Na2ZnSiSe4 (I-4) was studied in PET-OMAD-S (machine-learned potential), where its lowest optical phonon at the zone centre (negative if imaginary) equals 46.37 cm⁻¹.
Within r2SCAN meta-GGA, tetragonal Ru5Zr2ScSi2 (P4/mbm) is found to have an electrons per atom (filled shells, Si 3p) of 2.6 and a band centre from the Fermi level (filled shells, Si 3p) of -4.34 eV.
Within r2SCAN+rVV10, orthorhombic PtTaS5 (Cmcm) (remark: metallic, and in good metals electrons carry most of the heat) is found to have a bulk over shear modulus of 2.22, a longitudinal sound speed of 3.49 km/s, a transverse sound speed of 1.85 km/s, a mean sound speed of 2.07 km/s, a Debye temperature of 228 K and a minimum lattice thermal conductivity of 0.55 W/(m K).
Within r2SCAN and r2SCAN+rVV10, monoclinic ordered YAgTe1.5Se0.5 (Cm) (remark: signs depend on the cell's orientation) is found to have an electrons' part of the Pockels coefficient (r33) of -1.78 pm/V, an electrons' part of the Pockels coefficient (r11) of 1.78 pm/V, an electrons' part of the Pockels coefficient (r51) of -0.43 pm/V, an electrons' part of the Pockels coefficient (r53) of -0.56 pm/V, an electrons' part of the Pockels coefficient (r31) of -0.60 pm/V and an electrons' part of the Pockels coefficient (r23) of -0.28 pm/V.
Within r2SCAN meta-GGA, monoclinic IrRuTe4 (P2/m) is found to have a bulk modulus of 114 GPa.
tetragonal Al2CuRh4Ni (P4/mmm) was studied in r2SCAN meta-GGA, where its states at the Fermi level equals 0.46 per eV per atom.
Within r2SCAN+rVV10, monoclinic C10H13ClN2O4 (P21) is found to have an electron mass (along b) of 5.4 m_e and an electron mass (along a) of 12 m_e.
Within r2SCAN meta-GGA, tetragonal Pt6FeMo (P4/mmm) is found to have a states at the Fermi level per eV per atom of its element (Mo 4d) of 1.74, a states at the Fermi level per eV per atom of its element (Fe 3d) of 1.01 and a states at the Fermi level per eV per atom of its element (Pt 5d) of 0.54.